Formula & Symmetry & Theory & Result \\
\hline
RbCoInF$_6$ & C2/c & r2SCAN+U & formation energy per atom -2.73 eV per atom \\
Ti$_5$C$_4$O & R$\bar{3}$m & r2SCAN & ħΩ_p 3.8 eV; r.m.s. band velocity at the Fermi level 0.36 ×10⁶ m/s; Allen–Dynes logarithmically averaged phonon energy 35 meV; coupling-weighted RMS phonon energy 44 meV; product λ⟨ω²⟩ of electron-phonon coupling strength and mean-square phonon energy 2100 meV²; phonon energy at which the cumulative electron-phonon coupling λ(ω) reaches half its total 31 meV \\
Mg$_2$InGa$_8$ & P4/mmm & r2SCAN & average QTAIM charge of Mg 1.58 e; average QTAIM charge of In 0.25 e; average QTAIM charge of Ga -0.43 e \\
Rb$_2$KEuF$_6$ & P2$_1$/c & r2SCAN & atomic volume 20.3 Å³/atom \\